monoclinic Ga6Sb3Se2S in C2/m by HISS -> unit cell volume 512.3 Å³, number of formula units Z 2
trigonal Pd3PtAg2S6 in P-3m1 by hybrid DFT (HSE06) -> cell volume 226.5 Å³, number of formula units Z 1
rhombohedral NaAgF6 in R-3 by SevenNet-l3i5 (machine-learned potential) -> unit cell volume (hexagonal axes) 354.1 Å³, number of atoms in the cell 24, volume per atom 14.75 Å³
cubic SrRh2 in Fd-3m by PET-OMat-S (machine-learned potential) -> unit-cell volume (24 atoms) 467.6 Å³
orthorhombic KMo2Br7 in Fmm2 by r2SCAN+rVV10 -> cell volume V 1129 Å³, number of atoms in the cell 40, volume per atom 28.23 Å³
tetragonal KRu2P2 in I4/mmm by DFT (r2SCAN) -> cell volume V (Z = 2) 202.3 Å³
monoclinic Lu2Sc5Cr3N10 in C2 by HSE06+D3 -> volume of the conventional unit cell 851.2 Å³, number of formula units Z 4
Rb3Y2(AsO4)3 in R-3c by DFT (r2SCAN) -> volume of the unit cell (hexagonal axes) 2094 Å³, number of atoms in the cell 120
trigonal In2SSe2 in P-3m1 by DFT-LDA -> unit-cell volume 118.9 Å³, number of atoms in the cell 5
tetragonal Ag2ZnSnS4 in P-42c by DFT (PBEsol) -> unit cell volume 356.5 Å³, number of atoms in the cell 16, volume per atom 22.28 Å³
rhombohedral CdInSbS in R3m by BEEF-vdW -> unit cell volume (hexagonal axes) 386.7 Å³, number of atoms in the cell 12
hexagonal NbTe in P63/mmc by DFT (PBEsol) -> unit cell volume 83.53 Å³, number of atoms in the cell 4, volume per atom 20.88 Å³